When Pd2PtAgAu4 (P4/mmm) is calculated with r2SCAN meta-GGA, the modulus of elasticity in shear is 35.6 GPa, the Young's modulus is 99.6 GPa, the Poisson's ratio (μ) is 0.40, the theoretical density is 16.4 g/cc, the bulk modulus is 166 GPa and the universal anisotropy index A^U is 1.4.